Computed values

W₂SeSTe₂ (P1); HSE06+D3(BJ); volume of the conventional unit cell 251.7 Å³; number of formula units Z 2
La₆NSe₃S₂ (C2/m); PET-OMAD-S (machine-learned potential); conventional cell volume (24 atoms) 597.0 Å³
Ca₃Na₂Si₃O₁₀ (C2/c); r2SCAN; conventional cell volume (Z = 4) 944.6 Å³
AlB2N3 (Cmc21); LDA; unit cell volume (Z = 4) 169.1 Å³; volume per atom 7.047 Å³
TaNbS₅ (tantalum niobium sulfide) (Amm2); vdW-DF-cx; volume of the unit cell (Z = 2) 337.1 Å³; volume per atom 24.08 Å³
Zr2TiGeO8 (Cm); PET-OMAD-S (machine-learned potential); conventional cell volume 313.7 Å³; number of formula units Z 2; volume per atom 13.07 Å³
Ca-Mg-Pd-Zn compound Ca₂MgPd₅Zn₂ (P4/mbm); r2SCAN; volume of the unit cell (20 atoms) 352.4 Å³
InCuO (indium copper oxide) (P4₃22); r2SCAN; cell volume V 217.3 Å³; number of atoms in the cell 12
rock-salt lead telluride (Fm-3m); PBE; volume of the conventional unit cell 283.5 Å³; number of formula units Z 4; volume per atom 35.44 Å³
ε-indium monoselenide; LDA; unit cell volume (Z = 4) 221.5 Å³
Ba₃YInSb₄ (barium yttrium indium antimonide) (Pna2₁); r2SCAN; cell volume V 1408 Å³; number of formula units Z 4
Al₃In₅As₅Sb₃ (R3m); PBEsol; volume of the unit cell (hexagonal axes, 48 atoms) 1366 Å³